With r²SCAN, we obtain for monoclinic Cu<sub>4</sub>FeGe<sub>2</sub>S<sub>7</sub> [C2, No. 5] a S<sub>vib</sub> at 50 K of 45 J/(mol K), a S<sub>vib</sub> at 100 K of 136 J/(mol K), a S<sub>vib</sub> at 200 K of 298 J/(mol K), a S<sub>vib</sub> at 298 K of 417 J/(mol K), a S<sub>vib</sub> at 600 K of 648 J/(mol K) and a S<sub>vib</sub> at 1000 K of 823 J/(mol K).